DFT results

HFeS2 (Cmcm), at 9 GPa / DFT (PBE) (remark: doubtful) / density of states within about 0.2 eV of the Fermi energy 0.752 states/eV per atom
CaMgGe2O6 (R-3) / DFT (PBEsol) (remark: without LO-TO splitting) / ω_max(Γ) 641 cm-1
FeO2 (P-1) / r2SCAN meta-GGA / crystallographic density D_x 5.52 g/cm³ / E_coh per atom 4.67 eV/atom / DOS at E_F 0.21 per eV per atom
Ta3O7F (Cmmm) / r2SCAN+rVV10 / ΔH_f -3.20 eV/atom